According to r²SCAN, scandia (Sc$_2$O$_3$) (R$\bar{3}$c, No. 167) has a magnitude of C$_Q$(O) of 0.874 MHz and a highest ν$_{NQR}$(O) of 0.261 MHz.